Simulation summary

At the r²SCAN level, trigonal NaLiNb₂Se₄ (P-3m1) (for T = 600 K) shows a cubic forces at classical thermal displacements percent of harmonic of 22, a four phonon percent of heat carrying phonons scattering of 13 and a tunnelling percent of conductivity of 5.
At the r²SCAN level, LaSF (P4/nmm) (at 600 K) shows a cubic forces at classical thermal displacements percent of harmonic of 21, a four phonon percent of heat carrying phonons scattering of 9 and a tunnelling percent of conductivity of 10.
According to r2SCAN+U, La2CoGaO6 (R-3) (at 300 K) has a cubic forces at classical thermal displacements percent of harmonic of 15, a four phonon percent of heat carrying phonons scattering of 14 and a tunnelling percent of conductivity of 14.
At the r2SCAN+rVV10 level, K2Cd2OSe2 (C2/m) (at 300 K) shows a cubic forces at classical thermal displacements percent of harmonic of 25, a four phonon percent of heat carrying phonons scattering of 14 and a tunnelling percent of conductivity of 12.
According to r²SCAN, monoclinic GdS₂ (gadolinium disulfide) (P2₁/c) (for T = 300 K) has a cubic forces at classical thermal displacements percent of harmonic of 16, a four phonon percent of heat carrying phonons scattering of 5 and a tunnelling percent of conductivity of 6.
According to r²SCAN, spinel zinc rhodium oxide (for T = 300 K) has a cubic forces at classical thermal displacements percent of harmonic of 14, a four phonon percent of heat carrying phonons scattering of 6 and a tunnelling percent of conductivity of 1.
According to r2SCAN+rVV10, hexagonal ScHBrCl (P6₃mc) (for T = 600 K) has a cubic forces at classical thermal displacements percent of harmonic of 25, a four phonon percent of heat carrying phonons scattering of 9 and a tunnelling percent of conductivity of 2.
According to r2SCAN+rVV10, orthorhombic Ba₂NiZrS₅ (Cmc2₁) (for T = 300 K) has a cubic forces at classical thermal displacements percent of harmonic of 20, a four phonon percent of heat carrying phonons scattering of 10 and a tunnelling percent of conductivity of 9.